DFT results

Task: estimate the HSE06 hybrid DFT result for CaYCuAl in F-43m, no. 216.
Answer: unit cell volume 377.5 Å³, number of formula units Z 4 and volume per atom 23.60 Å³

Q: What does r2SCAN meta-GGA give for YMg14Sn in Amm2, no. 38?
A: The unit cell volume is 744.0 Å³, the number of atoms in the cell is 32 and the volume per atom is 23.25 Å³.

Task: estimate the DFT-LDA result for manganese ditelluride in P-3m1, no. 164 (remark: doubtful).
Answer: volume of the unit cell (3 atoms) 67.28 Å³

Q: What does DFT (PBE) give for TlTeS2 in C2, no. 5?
A: The unit cell volume (16 atoms) is 456.3 Å³.

Q: What does HSE06 hybrid DFT give for Ca2Pt5AuAl4 in Cmmm, no. 65?
A: The cell volume is 430.1 Å³ and the number of atoms in the cell is 24.

Q: What does r2SCAN+rVV10 give for CsRb2NpCl8 in P2/m, no. 10?
A: The cell volume V is 425.8 Å³, the number of atoms in the cell is 12 and the volume per atom is 35.48 Å³.

Task: estimate the EAM (force field) result for ZrCuAl in Imma.
Answer: conventional cell volume (12 atoms) 197.1 Å³ and volume per atom 16.42 Å³

Q: What does r2SCAN meta-GGA give for farringtonite magnesium orthophosphate?
A: The unit cell volume (Z = 2) is 316.7 Å³.

Task: estimate the MACE-MPA-0 (machine-learned potential) result for ZrV2H4 in I41/a.
Answer: cell volume V (28 atoms) 237.1 Å³

Q: What does r2SCAN+rVV10 give for C3H3BrN2S3 in P2_1/m, no. 11?
A: The unit cell volume is 384.9 Å³, the number of atoms in the cell is 24 and the volume per atom is 16.04 Å³.

Q: What does PET-MAD-S 1.6 (machine-learned potential) give for VPdGe in P4/nmm, no. 129?
A: The unit cell volume (Z = 2) is 88.45 Å³.

Q: What does r2SCAN meta-GGA give for YCuMgTe3 in R3m?
A: The unit-cell volume (hexagonal axes) is 541.3 Å³ and the number of atoms in the cell is 18.

Q: What does r2SCAN meta-GGA give for W8Os2C9 in R-3m, no. 166?
A: The volume of the unit cell (hexagonal axes, 57 atoms) is 601.4 Å³.

Task: estimate the DFT (PBEsol) result for Zn2SSe in Pmn2_1, no. 31.
Answer: unit-cell volume 165.8 Å³ and number of formula units Z 2

Task: estimate the HSE06 hybrid DFT result for Eu4As2O in I4/mmm, no. 139.
Answer: volume of the unit cell 373.1 Å³ and number of atoms in the cell 14

Q: What does optB88-vdW give for Mg2YIr2 in I4/mmm, no. 139?
A: The cell volume (Z = 2) is 195.8 Å³.

Task: estimate the DFT (PBE) result for zirconium monosilicide in Cmmm, no. 65.
Answer: conventional cell volume (Z = 2) 72.63 Å³

Task: estimate the DFT (PBEsol) result for Mg4ZnCdO6 in Pm, no. 6.
Answer: volume of the conventional unit cell 120.7 Å³ and number of atoms in the cell 12

Task: estimate the r2SCAN meta-GGA result for Ni2Zn3Ge in Fd-3m.
Answer: unit-cell volume 1244 Å³ and number of atoms in the cell 96

Q: What does PET-OMAD-S (machine-learned potential) give for MgSnCu3Ag in R3m, no. 160?
A: The cell volume (hexagonal axes, 18 atoms) is 276.0 Å³ and the volume per atom is 15.33 Å³.

Task: estimate the r2SCAN+D3(BJ)-ATM result for Al6GaP4As3 in R3m, no. 160.
Answer: volume of the unit cell (hexagonal axes) 893.8 Å³ and number of atoms in the cell 42

Q: What does SevenNet-l3i5+D3(BJ) (machine-learned potential) give for KSmF4 in Pnma, no. 62?
A: The cell volume V (24 atoms) is 355.4 Å³ and the volume per atom is 14.81 Å³.

Task: estimate the r2SCAN meta-GGA result for Th5N4H8 in C2/m, no. 12.
Answer: cell volume (34 atoms) 454.2 Å³ and volume per atom 13.36 Å³

Task: estimate the MACE-MPA-0 (machine-learned potential) result for YInSc2Ga2N6 in C2, no. 5.
Answer: cell volume V 281.6 Å³ and number of formula units Z 2

Task: estimate the r2SCAN meta-GGA result for Co3TeO6 in R3 (remark: not the ground state).
Answer: cell volume (hexagonal axes, Z = 3) 320.2 Å³

Task: estimate the MACE-MPA-0 (machine-learned potential) result for Cs2Sr2PAs in P4mm, no. 99.
Answer: unit cell volume 237.1 Å³ and number of formula units Z 1

Task: estimate the PET-OMAD-S (machine-learned potential) result for MgCd5SSe2Te3 in Cm, no. 8.
Answer: conventional cell volume (Z = 2) 725.4 Å³ and volume per atom 30.22 Å³

Task: estimate the r2SCAN+U result for PuNb2O8 in C2/m.
Answer: cell volume 276.5 Å³, number of formula units Z 2 and volume per atom 12.57 Å³

Task: estimate the r2SCAN+rVV10 result for CsPt3Ga4 in P4/mmm, no. 123.
Answer: unit cell volume (Z = 1) 177.4 Å³

Q: What does HSE06+D3 give for Cu2MgTe2 in R-3m, no. 166?
A: The cell volume (hexagonal axes) is 311.4 Å³ and the number of formula units Z is 3.

Q: What does rVV10 give for InTe2 in Pa-3?
A: The volume of the conventional unit cell is 433.8 Å³ and the number of formula units Z is 4.

Q: What does DFT-LDA give for BaMnCoAs2 in I-4m2, no. 119 (remark: doubtful)?
A: The conventional cell volume (Z = 2) is 187.1 Å³.